DFT results

With HSE06, we obtain for Si1 Sn1 (P6_3mc) a conventional cell volume of 325.1 Å³ and a number of formula units Z of 6.
Calculations on CaTiAs2 (calcium titanium arsenide) (R3m) with r2SCAN yield a volume of the unit cell (hexagonal axes, 12 atoms) of 257.3 Å³.
Calculations on S1 Se4 Zn5 (I-4) with PBEsol yield a volume of the unit cell (20 atoms) of 434.6 Å³.
Calculations on Cl1 I5 Nb1 Rb1 (P1) with PET-OMAD-S (machine-learned potential) yield a cell volume V (8 atoms) of 301.2 Å³.